Crystal & Symmetry & Theory & Result \\
\hline
BaFe$_2$P$_2$ & I4/mmm & PET-OMAD-S (machine-learned potential) & volume of the conventional unit cell (Z = 2) 172.6 Å³; volume per atom 17.26 Å³ \\
Ti2SiSbTe2 & P-4m2 & r2SCAN+rVV10 & volume of the conventional unit cell (6 atoms) 123.1 Å³ \\
Sc$_4$InC$_2$Pb & P$\bar{6}$m2 & HSE06 & volume of the conventional unit cell 148.8 Å³; number of atoms in the cell 8; volume per atom 18.60 Å³ \\
WOs$_3$ & P6$_3$/mmc & r2SCAN & volume of the conventional unit cell 115.6 Å³; number of formula units Z 2 \\
MoPdGe$_2$ & P2$_1$ & PET-OMat-S (machine-learned potential) & volume of the conventional unit cell 125.7 Å³; number of formula units Z 2 \\
VPd$_2$ & Immm & mBEEF & volume of the conventional unit cell 83.66 Å³; number of formula units Z 2 \\
Ta$_8$WRe$_3$Au$_{12}$ & P4/mmm & r2SCAN & volume of the conventional unit cell 409.2 Å³; number of formula units Z 1; volume per atom 17.05 Å³ \\
Co12Pt3In & Im-3m & r2SCAN & volume of the conventional unit cell 395.5 Å³; number of atoms in the cell 32; volume per atom 12.36 Å³ \\
RuVO5 & Cc & r2SCAN+U & volume of the conventional unit cell (Z = 4) 291.5 Å³; volume per atom 10.41 Å³ \\
Bi2Te3 & R-3m & GFN1-xTB (tight binding) & volume of the conventional unit cell (hexagonal axes, Z = 3) 453.4 Å³ \\
MgPd$_2$Cd & P4/mmm & r2SCAN & volume of the conventional unit cell 65.08 Å³; number of formula units Z 1; volume per atom 16.27 Å³ \\
ordered Sn$_{0.2}$Si$_{0.8}$C & Cm & MACE-MPA-0+D3(BJ) (machine-learned potential) & volume of the conventional unit cell (20 atoms) 227.2 Å³; volume per atom 11.36 Å³ \\
ordered AlAs$_{0.5}$Sb$_{0.5}$ & P4/nmm & PBEsol & volume of the conventional unit cell 163.3 Å³; number of atoms in the cell 8 \\
Zr$_2$Cu$_2$GeSiSb$_2$ & P$\bar{4}$m2 & LDA & volume of the conventional unit cell (8 atoms) 139.7 Å³ \\
ordered InAs$_{0.25}$P$_{0.75}$ & Amm2 & r2SCAN & volume of the conventional unit cell 422.6 Å³; number of atoms in the cell 16; volume per atom 26.41 Å³ \\
KMgAlBr$_6$ & P$\bar{3}$1c & r2SCAN+rVV10 & volume of the conventional unit cell 548.3 Å³; number of formula units Z 2 \\